When a (001)-oriented surface of gadolinium cobalt germanide Gd₂CoGe₂ [C2/m] (Gd termination above Ge) is calculated with DFT (r2SCAN), the Gd magnetic moment (topmost sites, within atomic spheres) is 7.11 μ_B and the Co magnetic moment (topmost sites, within atomic spheres) is 1.43 μ_B.

We ran r²SCAN+U on the (110) surface of V2SiO4 [Pnma] (ending in 2 O over SiO) and found that its V magnetic moment (topmost sites, within atomic spheres) is 1.34 μ_B.

When a (001)-oriented surface of LaMnSiN [P4/nmm] (N termination above La) is calculated with DFT (r2SCAN), the Mn magnetic moment (topmost sites, within atomic spheres) is 2.77 μ_B.

We ran r²SCAN+rVV10 on a (010)-oriented surface of Li(O₂)₄ [P2/m] (half a layer of O termination above 2 O and LiO₂) and found that its O magnetic moment (topmost sites, within atomic spheres) is 0.54 μ_B.

We ran DFT (r2SCAN) on a (102̄)-oriented surface of gadolinium tantalum oxide GdTa₃O₉ [P2₁/m] (2 O termination above 2 O and O) and found that its Gd magnetic moment (topmost sites, within atomic spheres) is 6.87 μ_B.

We ran DFT (r2SCAN) on a (110)-oriented surface of Mn-Ga compound MnGa₁₂ [Im3̄m] (half a layer of Ga termination above 4 Ga) and found that its Mn magnetic moment (topmost sites, within atomic spheres) is 3.33 μ_B.

We ran DFT (r2SCAN) on a (001)-oriented surface of CuCo(PO₄)₂ [P2₁/m] (O termination above P) (remark: The electron affinity lies outside the usual range, so it may be wrong) and found that its Co magnetic moment (topmost sites, within atomic spheres) is 2.76 μ_B.

We ran DFT (r2SCAN) on a (113)-oriented surface of LaFeAsO [P4/nmm] (half a layer of Fe₂As₂ termination above La, 2 O, La, Fe₂As₂ and La) and found that its Fe magnetic moment (topmost sites, within atomic spheres) is 2.94 μ_B.

When a (101)-oriented surface of tantalum iron silicide Ta₄Fe₄Si₇ [I4/mmm] (half a layer of Ta₂Si₂ termination above 2 Fe) is calculated with DFT (r2SCAN), the Fe magnetic moment (topmost sites, within atomic spheres) is 2.66 μ_B.

We ran DFT (r2SCAN) on a (110)-oriented surface of Mn-Sn compound Mn₅Sn₇ [I4mm] (half a layer of Sn termination above Sn) and found that its Mn magnetic moment (topmost sites, within atomic spheres) is 3.90 μ_B.

We ran DFT (r2SCAN) on a (0001)-oriented surface of palladium zirconium fluoride PdZrF₆ [R3̄] (half a layer of Pd termination above 3 F) and found that its Pd magnetic moment (topmost sites, within atomic spheres) is 0.00 μ_B.

When a (100)-oriented surface of barium samarium cobalt oxide BaSm₂CoO₅ [Immm] (BaSm₂CoO₅ termination above BaSm₂CoO₅) is calculated with r²SCAN+U (remark: 4f moments left out), the Co magnetic moment (topmost sites, within atomic spheres) is 2.48 μ_B.

We ran r²SCAN+U on a (011̄2)-oriented surface of copper cobalt oxide CuCoO₃ [R3̄] (2 O termination above CuCo) and found that its Cu magnetic moment (topmost sites, within atomic spheres) is 0.00 μ_B.

We ran DFT (r2SCAN) on a (111)-oriented surface of L12 Ni₃Pd (Ni₃Pd termination above Ni₃Pd) and found that its Ni magnetic moment (topmost sites, within atomic spheres) is 0.95 μ_B and its Pd magnetic moment (topmost sites, within atomic spheres) is 0.29 μ_B.